Simulation summary

r2SCAN run on Al1 As1 P1 Y1 (space group R3m) finished: unit cell volume (hexagonal axes) = 644.0 Å³, number of formula units Z = 6, volume per atom = 26.83 Å³
PBE run on Ba1 Ge1 N2 (space group Cmce) finished: conventional cell volume = 543.0 Å³, number of formula units Z = 8
PET-OMAD-S (machine-learned potential) run on Al1 B5 N6 (space group P31m) finished: unit cell volume (Z = 1) = 78.58 Å³, volume per atom = 6.548 Å³
PBEsol run on Ba1 O6 Sr1 Ta1 Y1 (space group I-4) finished: unit-cell volume = 286.4 Å³, number of atoms in the cell = 20, volume per atom = 14.32 Å³
r2SCAN run on L12 Pt3Ag (space group Pm-3m) finished: cell volume = 62.48 Å³, number of formula units Z = 1
PET-OMat-S (machine-learned potential) run on Fe3Pt2Pd3Ag4 (space group P2/m) (remark: not the ground state) finished: unit cell volume = 186.2 Å³, number of formula units Z = 1
r2SCAN run on CsGaSb4 (space group Pnma) finished: unit cell volume (Z = 4) = 873.1 Å³
r²SCAN+D3(BJ) run on MoWRe2S4Te4 (space group Cm) finished: cell volume = 517.3 Å³, number of formula units Z = 2
PBE run on Pt4 Sn3 Zn3 (space group P2/m) finished: unit cell volume (Z = 1) = 189.6 Å³, volume per atom = 18.96 Å³
PBEsol run on Ba1 Sr4 Te5 (space group C2/m) finished: cell volume = 743.7 Å³, number of formula units Z = 2
PBEsol run on Ba1 Fe1 Mn1 P2 (space group I-4m2) finished: cell volume = 174.5 Å³, number of formula units Z = 2, volume per atom = 17.45 Å³
PET-OMAD-S (machine-learned potential) run on Bi1 Ga4 P2 Sb1 (space group P-4m2) finished: cell volume V (8 atoms) = 197.1 Å³
r2SCAN run on Ir3 Mn1 (space group P63/mmc) (remark: not the ground state) finished: cell volume V (Z = 2) = 112.1 Å³
PET-OMat-S (machine-learned potential) run on Bi1 In1 S3 (space group P21/m) finished: volume of the conventional unit cell (Z = 2) = 265.3 Å³
HSE06+D3 run on Ag2 Ge1 Te4 Zn1 (space group I-4) finished: unit-cell volume = 465.1 Å³, number of atoms in the cell = 16, volume per atom = 29.07 Å³
r2SCAN run on F48 Sn7 Ti8 Tl1 (space group P4/mmm) finished: cell volume V = 2482 Å³, number of atoms in the cell = 128
PBEsol run on Ir1 Ru2 (space group P-3m1) finished: volume of the conventional unit cell (3 atoms) = 40.77 Å³
PET-MAD-S 1.6 (machine-learned potential) run on Ca1 Ga2 Sb2 (space group R-3m) finished: conventional cell volume (hexagonal axes) = 420.3 Å³, number of atoms in the cell = 15, volume per atom = 28.02 Å³
r2SCAN run on Ir4 Li1 Re1 Zn2 (space group P-6m2) finished: cell volume = 111.3 Å³, number of atoms in the cell = 8, volume per atom = 13.91 Å³
PBEsol run on BaFe2P2 (space group I4/mmm) finished: unit cell volume (10 atoms) = 172.0 Å³
PBEsol run on B2NAs (space group P-4m2) finished: conventional cell volume = 37.82 Å³, number of atoms in the cell = 4
r²SCAN+SOC run on Ba1 Ca2 Zn1 (space group P4/mmm) finished: volume of the unit cell (Z = 1) = 150.1 Å³
r2SCAN run on Au1 In2 Ti1 (space group P4/mmm) finished: cell volume V = 77.12 Å³, number of formula units Z = 1
r2SCAN run on Sn6 Ti1 Zr11 (space group P-31m) finished: volume of the conventional unit cell (18 atoms) = 394.0 Å³, volume per atom = 21.89 Å³